Simulation summary

Fm-3m ScSb(100) on Pnnm RuSb2(101) was studied in r2SCAN+rVV10, where its shortest interatomic distance across the interface equals 2.84 Å and its interfacial dipole energy equals -0.22 eV.

Within r2SCAN+rVV10, AlB2-type YSi2(10-10)/NaRhO2(10-14), coincidence cell 2 is found to have a shortest interatomic distance across the interface of 1.72 Å and an interfacial dipole energy of 0.781 eV.

Within r2SCAN+rVV10, RbLaO2(10-14)/Si(100) is found to have a shortest interatomic distance across the interface of 1.69 Å.

Pm-3m ScAl3(110) on P-1 HfZrO4(101) [baddeleyite (-101)] was studied in r2SCAN+rVV10, where its shortest interatomic distance across the interface equals 1.86 Å and its interfacial dipole energy equals 0.45 eV.

Within r2SCAN+rVV10, LaPd3(100)/MoO3(100) is found to have a shortest interatomic distance across the interface of 2.07 Å and an interfacial dipole energy of -3.56 eV.

Cmcm CrB(010) on Pnma BaI2(100) was studied in r2SCAN+rVV10, where its shortest interatomic distance across the interface equals 2.65 Å and its interfacial dipole energy equals -0.41 eV.

Cu(111)/cubic C(111), coincidence cell 3 was studied in r2SCAN+rVV10, where its shortest interatomic distance across the interface equals 2.03 Å.

Al(110)/CsGeI3(11-20) was studied in r2SCAN+rVV10, where its shortest interatomic distance across the interface equals 2.80 Å and its interfacial dipole energy equals 0.153 eV.

Within r2SCAN+rVV10, TiAl(110)/BaZnOS(010) is found to have a shortest interatomic distance across the interface of 2.44 Å and an interfacial dipole energy of 0.72 eV.

Within r2SCAN+rVV10, Ti5Al2C3(0001)/SnO2(110) is found to have a shortest interatomic distance across the interface of 1.92 Å and an interfacial dipole energy of -0.97 eV.

IrO2(110)/Ag2BaSnS4(001) was studied in r2SCAN+rVV10, where its shortest interatomic distance across the interface equals 1.68 Å and its interfacial dipole energy equals 1.13 eV.

Y2BiO2(103)/Pb3O4(100) was studied in r2SCAN+rVV10, where its shortest interatomic distance across the interface equals 2.15 Å and its interfacial dipole energy equals -1.33 eV.

Within r2SCAN+rVV10, MoP(10-10)/FeF2(001) is found to have a shortest interatomic distance across the interface of 2.33 Å and an interfacial dipole energy of 1.63 eV.

Within r2SCAN+rVV10, Mo5Si3(110)/cubic HfO2(110) is found to have a shortest interatomic distance across the interface of 2.08 Å and an interfacial dipole energy of 1.44 eV.

RuB2(110)/SiGe(110) was studied in r2SCAN+rVV10, where its shortest interatomic distance across the interface equals 2.24 Å and its interfacial dipole energy equals 0.76 eV.

Pt(110)/AgGaSe2(101), coincidence cell 3 was studied in r2SCAN+rVV10, where its shortest interatomic distance across the interface equals 2.42 Å and its interfacial dipole energy equals 0.508 eV.